| crystal | symmetry | system | functional | remark | result |
|---|---|---|---|---|---|
| orthorhombic Ca2CuAu2 | No. 71 | - | r²SCAN | metallic, and in good metals electrons carry most of the heat | B/G ratio 3.35; speed of sound (longitudinal) 3.39 km/s; transverse acoustic velocity 1.57 km/s; average elastic wave velocity v_m 1.77 km/s; θ_Debye 187 K; lower limit of lattice thermal conductivity 0.46 W/m·K |
| orthorhombic LaLuInF7 | No. 38 | - | SevenNet-0 (machine-learned potential) | - | lowest zone-centre optic mode frequency (negative when imaginary) -52.75 cm-1 |
| triclinic Ag3(AsF6)F6 | No. 2 | - | r²SCAN | - | centroid of the phonon DOS 278 cm-1; Debye temperature Θ_D based on the mean phonon frequency ⟨ω⟩ 533 K; max. phononic bandgap width 44 cm-1; ZPE 51.7 meV per atom; specific heat at constant volume at 298 K 0.529 J/(g K) |
| InGaS2 | I4/mcm | holes | HSE06 + spin-orbit coupling | - | thermopower at 300 K for a doping level of 1e+18 cm⁻³ -29 uV/K; thermopower at 300 K for a doping level of 1e+19 cm⁻³ 105 uV/K; thermopower at 300 K for a doping level of 1e+20 cm⁻³ 140 uV/K; thermopower at 300 K for a doping level of 1e+21 cm⁻³ 43 uV/K |